{"compound": "Al2TeS5", "space_group": "P1", "method": "r2SCAN+rVV10", "volume of the unit cell (8 atoms) [Å³]": 203.3}
{"compound": "RbCsTe", "space_group": "P4/nmm", "method": "PBEsol+D3", "volume of the unit cell (Z = 2) [Å³]": 285.3}
{"compound": "Hf2RuPd", "space_group": "Fm-3m", "method": "optB88-vdW", "volume of the unit cell [Å³]": 282.7, "number of formula units Z": 4, "volume per atom [Å³]": 17.67}
{"compound": "TaNbC2", "space_group": "R-3m", "method": "PET-OMat-S (machine-learned potential)", "volume of the unit cell (hexagonal axes) [Å³]": 271.9, "number of formula units Z": 6}
{"compound": "Rh4Sn7Pb", "space_group": "P-43m", "method": "r2SCAN-L", "volume of the unit cell [Å³]": 265.2, "number of formula units Z": 1, "volume per atom [Å³]": 22.10}
{"compound": "Cd2Si2AsP3", "space_group": "C2", "method": "DFT-PBEsol", "volume of the unit cell [Å³]": 344.8, "number of formula units Z": 2}
{"compound": "LaTiSi2", "space_group": "Pmn2_1", "method": "PET-MAD-S 1.6 (machine-learned potential)", "volume of the unit cell [Å³]": 156.4, "number of formula units Z": 2}
{"compound": "SrRhPtGa2", "space_group": "I-4m2", "method": "DFT-r2SCAN", "volume of the unit cell [Å³]": 193.8, "number of formula units Z": 2}
{"compound": "Y6AsBi4Sb", "space_group": "C2", "method": "SevenNet-l3i5 (machine-learned potential)", "volume of the unit cell (24 atoms) [Å³]": 728.8}
{"compound": "TiWCo4", "space_group": "F-43m", "method": "DFT-PBE", "volume of the unit cell [Å³]": 289.9, "number of atoms in the cell": 24}
{"compound": "BaSnZr2O6", "space_group": "Pmm2", "method": "AM05", "volume of the unit cell [Å³]": 145.9, "number of atoms in the cell": 10}
{"compound": "In7N2P4As", "space_group": "R3m", "method": "r2SCAN+D3(BJ)-ATM", "volume of the unit cell (hexagonal axes, 42 atoms) [Å³]": 957.9}
{"compound": "Zr2NbRh2", "space_group": "Immm", "method": "DFT-HSE06", "volume of the unit cell [Å³]": 186.8, "number of atoms in the cell": 10}
{"compound": "CaMg4Ga2", "space_group": "Cmmm", "method": "DFT-r2SCAN", "volume of the unit cell [Å³]": 317.8, "number of formula units Z": 2}
{"compound": "Sc4NiPd3Sb4", "space_group": "P-43m", "method": "DFT-PBEsol", "volume of the unit cell (12 atoms) [Å³]": 242.3}
{"compound": "CsLuBr4", "space_group": "I4_1/a", "method": "DFT-PBE", "volume of the unit cell [Å³]": 1097, "number of atoms in the cell": 24}
{"compound": "NiCu2", "space_group": "Pnma", "method": "DFT-r2SCAN", "volume of the unit cell [Å³]": 132.4, "number of atoms in the cell": 12}
{"compound": "Mg6Si3Ge", "space_group": "Amm2", "method": "TM", "volume of the unit cell [Å³]": 374.2, "number of formula units Z": 2}
{"compound": "SnGe3Si6", "space_group": "I-4m2", "method": "DFT-r2SCAN", "volume of the unit cell [Å³]": 443.0, "number of atoms in the cell": 20, "volume per atom [Å³]": 22.15}
{"compound": "Bi8Te9", "space_group": "R-3m", "method": "PBE+D3(BJ)", "volume of the unit cell (hexagonal axes, Z = 3) [Å³]": 1719, "volume per atom [Å³]": 33.72}
{"compound": "Re2BeAlSi2", "space_group": "P4mm", "method": "DFT-r2SCAN", "volume of the unit cell [Å³]": 75.96, "number of atoms in the cell": 6}
{"compound": "VAl4", "space_group": "I4/m", "method": "PET-OMat-S (machine-learned potential)", "volume of the unit cell (10 atoms) [Å³]": 153.6, "volume per atom [Å³]": 15.36}
{"compound": "Sc4RuCu3", "space_group": "Im-3m", "method": "DFT-r2SCAN", "volume of the unit cell [Å³]": 267.5, "number of atoms in the cell": 16, "volume per atom [Å³]": 16.72}
{"compound": "LiAu2Bi", "space_group": "Cmcm", "method": "r2SCAN+rVV10", "volume of the unit cell (Z = 4) [Å³]": 314.4}
{"compound": "CaNi2P2", "space_group": "I4/mmm", "method": "DFT-PBEsol", "volume of the unit cell (Z = 2) [Å³]": 138.3}
{"compound": "MgSb4Te7", "space_group": "P-3m1", "method": "r2SCAN+rVV10", "volume of the unit cell (Z = 1) [Å³]": 382.0}
{"compound": "Bi8Se3S", "space_group": "P3m1", "method": "DFT (LDA)", "volume of the unit cell (12 atoms) [Å³]": 354.9}
{"compound": "Ba2HgO2Br2", "space_group": "C2/m", "method": "DFT-HSE06", "volume of the unit cell (Z = 2) [Å³]": 375.2, "volume per atom [Å³]": 26.80}
{"compound": "BiTi2O6", "space_group": "P-31m", "method": "DFT-r2SCAN", "volume of the unit cell (Z = 2) [Å³]": 212.9, "volume per atom [Å³]": 11.83}
{"compound": "Ca2YCu3O6", "space_group": "C2/m", "method": "DFT-r2SCAN", "volume of the unit cell (24 atoms) [Å³]": 281.3}
{"compound": "cadmium sulphide", "space_group": "P3m1", "method": "Stillinger-Weber (force field)", "volume of the unit cell [Å³]": 496.8, "number of atoms in the cell": 20}
{"compound": "Ti3Ag2Al", "space_group": "P4/mmm", "method": "DFT-r2SCAN", "volume of the unit cell [Å³]": 100.5, "number of atoms in the cell": 6, "volume per atom [Å³]": 16.75}